r²SCAN gives LiNb₁₃O₃₃ (space group C2/m) (under +1.5% shear between [100] and [010]) (remark: doubtful: the cells may differ in a second way, such as a distortion that only some of them made, so their differences needn't come from the stated change) a m_e* of 0.89 m0. r²SCAN+D3(BJ) predicts that C₁₀H₂₄P₂O₄ (space group C2/m) has a m_e* of 2.01 m0. r²SCAN gives Tl2CrPu3O12 (space group C2/m) a m_e* of 2.90 m0. TPSS gives CuYTe2 (space group R3m) (remark: doubtful: the gap is so narrow that the bands may be inverted) a m_e* of 2.93 m0. OFR2 gives Ba2SrCaTa2O9 (space group P-3m1) a m_e* of 0.65 m0. r²SCAN predicts that ordered Hg₀.₅Zn₀.₅S (space group Pmn2₁) has a m_e* of 0.14 m0. r²SCAN predicts that O₄SbY (space group I4₁/a) has a m_e* of 0.45 m0. r²SCAN+rVV10 predicts that C5H6N2O5 (space group P-1) (+2.4% biaxial strain in the (001) plane, other dimensions held) (remark: doubtful) has a m_e* of 5.49 m0. r²SCAN predicts that F₄KTl (space group P3₁) has a m_e* of 0.59 m0. r²SCAN gives InSO3H (space group P-1) a m_e* of 0.77 m0. r²SCAN predicts that CoH₆K₃ (space group Pnma) has a m_e* of 1.10 m0. TASK gives In₂MgO₆Sn (space group P-3m1) a m_e* of 0.27 m0. LDA gives Tl2HSBr (space group P4mm) a m_e* of 0.22 m0. r²SCAN predicts that Cs4B2O5 (space group Cm) has a m_e* of 0.57 m0. r²SCAN+U predicts that Br₈PbTl₂U (space group P-1) has a m_e* of 50.00 m0. PBEsol gives Pb₃S₆Sn₂Zn (space group C2/m) a m_e* of 0.14 m0.